Calculated properties

According to SCAN, orthorhombic Ag2SO4 (Fddd) has a unit-cell volume of 758.8 Å³, a number of atoms in the cell of 56 and a volume per atom of 13.55 Å³.
According to r2SCAN, B2 MgRh has a unit-cell volume (2 atoms) of 29.46 Å³.
At the r2SCAN level, tetragonal Mn$_5$Al$_2$Si$_3$ (P4/mmm) shows a unit-cell volume of 139.9 Å³ and a number of formula units Z of 1.
According to r2SCAN, hexagonal Sc$_2$Mg$_3$Hg$_3$ (P6$_3$/mcm) has a unit-cell volume of 361.1 Å³ and a number of formula units Z of 2.
According to PBEsol, La3Ru2Pb3 (C2/m) has a unit-cell volume (Z = 2) of 415.9 Å³.
At the r2SCAN level, hexagonal YGa$_2$ (P6/mmm) shows a unit-cell volume of 62.46 Å³ and a number of formula units Z of 1.
According to PET-OMat-S (machine-learned potential), trigonal Ni$_5$Cu$_4$Ge$_2$Sb (P3m1) has a unit-cell volume (Z = 1) of 151.7 Å³.
At the r2SCAN level, AgMnSi (F-43m) shows a unit-cell volume (12 atoms) of 216.5 Å³.
According to PBE, cubic KFeF$_3$ (Pm$\bar{3}$m) (remark: not the ground state) has a unit-cell volume of 71.45 Å³, a number of formula units Z of 1 and a volume per atom of 14.29 Å³.
According to r2SCAN+D3(BJ), Y2Ge2O7 (C2/m) has a unit-cell volume of 307.7 Å³, a number of atoms in the cell of 22 and a volume per atom of 13.99 Å³.
According to HSE06, tetragonal Ag$_4$Cu$_3$ (I4/mmm) has a unit-cell volume (14 atoms) of 214.3 Å³ and a volume per atom of 15.31 Å³.
At the PBEsol level, trigonal Sc$_2$CH$_2$ (P$\bar{3}$m1) shows a unit-cell volume (5 atoms) of 52.45 Å³.
According to SevenNet-0 (machine-learned potential), In6P4SbAs (C222) has a unit-cell volume (Z = 2) of 683.4 Å³.
At the LDA level, orthorhombic Cs$_2$ZnCl$_3$F$_2$ (Amm2) (remark: doubtful: it relaxed to a cell whose proportions differ from the given one's by over 8%) shows a unit-cell volume (Z = 2) of 369.4 Å³.
According to r2SCAN+rVV10, CaInSb (Cmcm) has a unit-cell volume of 368.5 Å³ and a number of formula units Z of 4.
According to PBE+U, rhombohedral Li$_3$Ni$_4$ZnO$_8$ (R$\bar{3}$m) has a unit-cell volume (hexagonal axes, Z = 3) of 429.6 Å³ and a volume per atom of 8.950 Å³.